| Compound | Symmetry | Method | Remark | Result |
|---|---|---|---|---|
| tetragonal Fe$_{4}$Pt$_{4}$Ni$_{5}$ | I4/m | SOGGA | - | total spin moment per formula unit 16.67 μB |
| Ag2Fe4S7 | P21 | r2SCAN | - | magnetic moment 0.00 μB/formula unit |
| orthorhombic YAl$_{4}$N$_{5}$ | Pmn2$_{1}$ | r2SCAN | - | total spin moment 0.00 μB per formula unit |
| tetragonal Fe$_{9}$AsTe$_{7}$ | P4mm | r2SCAN | - | total spin moment per formula unit 0.00 μB |
| orthorhombic CoIrAg$_{14}$ | Cmmm | LDA | another spin order may be lower | magnetic moment 1.39 μB/formula unit |
| HfNb3Fe8 | P3m1 | r2SCAN | - | net magnetic moment 16.79 μB/formula unit |
| NbI3Br | Cmc21 | r2SCAN+D4 | - | magnetic moment 0.00 μB/formula unit |
| monoclinic BiTeSe$_{3}$ | P2$_{1}$/m | r2SCAN+rVV10 | - | magnetic moment per formula unit 0.00 μB |
| K2MoOF5 | I4mm | DD-r2SCANH | another spin order may be lower | net magnetic moment per formula unit 1.00 μB |
| hexagonal GdVB$_{4}$ | P6/mmm | r2SCAN | the magnetic order is undecided | total magnetic moment 0.00 μB per formula unit |
| orthorhombic LiRhVO$_{4}$ | Imma | r2SCAN | - | net moment 0.00 μB per formula unit |
| monoclinic MgPuBr$_{4}$ | P2/m | r2SCAN+rVV10 | - | magnetic moment 6.0 μB per formula unit |
| monoclinic InGa$_{2}$AlO$_{6}$ | C2/c | HSE06 | - | net magnetic moment 0.00 μB per formula unit |
| monoclinic Ca$_{4}$GdO(BO$_{3}$)$_{3}$ | Cm | RPBE | in its own antiferromagnetic order | total magnetic moment 0.00 μB per formula unit |
| Re3Fe3Ga2 | Pmmm | r2SCAN | another spin order may be lower | net moment 8.09 μB/formula unit |
| monoclinic Rb$_{5}$Ti$_{4}$O$_{6}$F$_{9}$ | Cm | HSE06 | - | total spin moment per formula unit 0.00 μB |